First-principles data

* Eu4Ir [I41/amd]: r²SCAN elastic modulus c11 55.0 GPa, elastic modulus c12 15.0 GPa, elastic modulus c13 17.0 GPa, elastic modulus c33 32.2 GPa, elastic modulus c44 15.2 GPa, elastic modulus c66 13.1 GPa
* SrIrAl2 [No. 160]: r²SCAN average atomic basin volume of strontium from Bader analysis 21.9 Å^3, average atomic basin volume of iridium from Bader analysis 45.5 Å^3, average atomic basin volume of aluminum from Bader analysis 12.8 Å^3
* ZnMoN2 [No. 186]: GW (G₀W₀@HSE06) calculated bandgap energy 0.59 eV
* Ca2HgAsP [No. 36]: r²SCAN+rVV10 ρ 5.39 g/cm3, formation energy ΔE_cp relative to the most competing phases 20 meV/atom, cohesive energy 3.37 eV atom⁻¹
* YRh3P [I4mm]: GGA-PBEsol elastic modulus C33 272.0 GPa, elastic modulus C44 55.76 GPa, directionally averaged bare plasma frequency 3.478 eV, Drude plasma frequency for light polarized in the basal plane 3.463 eV, Drude plasma energy ħω_p along the c axis 3.508 eV, directionally averaged resistivity–mean free path product 17.53 10⁻¹⁶ Ω m²
* La3Pt4As4 [No. 71]: r²SCAN N(E_F) 0.34 per eV per atom
* MgRh2 [No. 227]: HSEsol calculated bandgap energy 0.00 eV
* Sr3Hg2SnGe [No. 15]: GGA-PBEsol volume 30.4 Å^3/atom